Hg2BeSSe2 (P3m1) by PBEsol -> volume of the conventional unit cell (12 atoms) 280.9 Å³
MgCd2Sc6In3 (C2/m) by HSE06 -> volume of the conventional unit cell (24 atoms) 534.3 Å³
ordered TiCoPdGa0.5Al0.5 (P-4m2) by HSE06 -> volume of the conventional unit cell 112.1 Å³, number of atoms in the cell 8
hcp titanium by r2SCAN -> volume of the conventional unit cell (2 atoms) 34.60 Å³